ZrNiSi (space group #186) / HSE06 hybrid DFT / enthalpy of formation -0.94 eV per atom
Fe4PtNi (space group #65) / HSE06 hybrid DFT / enthalpy of formation -0.27 eV per atom